Q: What does r2SCAN meta-GGA give for Ca3Pd4Al4 intermetallic (#217)?
A: The interband part of Im ε(ω) at a photon energy of 3 eV is 7.3 and the interband part of Im ε(ω) at a photon energy of 5 eV is 3.9.

Task: estimate the r2SCAN meta-GGA result for Y2RhAl3 intermetallic (#194).
Answer: interband part of Im ε(ω) at a photon energy of 3 eV 14 and interband part of Im ε(ω) at a photon energy of 5 eV 8.5